Simulation summary

Formula & Symmetry & Case & Functional & Result \\
\hline
YHf2B6 & P6/mmm & - & DFT (r2SCAN) & Y 4d PDOS at EF (states/eV/Y atom) 0.31; Hf 5d PDOS at EF (states/eV/Hf atom) 0.33; B 2p PDOS at EF (states/eV/B atom) 0.063 \\
Y2PdAg & P4/mmm & -1% biaxial strain in the (110) plane & hybrid DFT (HSE06) & lowest Γ-point phonon frequency excluding acoustic modes (imaginary reported as negative) 80.10 cm^-1 \\